First-principles data

Ca3GeN (space group Pm-3m)
functional: DFT-r2SCAN
unit cell volume (5 atoms): 110.1 Å³